Simulation summary

Compound & Symmetry & System & Method & E$_{form}$ [eV] \\
\hline
MgZn$_{4}$S$_{3}$Te$_{2}$ & Cm, no. 8 & neutral point defect V$_\text{Te}$ (next to 1 Mg and 3 Zn), 30-site supercell, all Δμ = 0 relative to the elemental phases & r2SCAN+D3(BJ)-ATM & 2.86 \\